DFT results

According to r²SCAN, MgCd2ZnSe4 in Cm has a unit-cell volume of 426.2 Å³ and a number of formula units Z of 2.

At the GGA-PBEsol level, κ-Co₃AlC shows a cell volume (5 atoms) of 49.82 Å³ and a volume per atom of 9.964 Å³.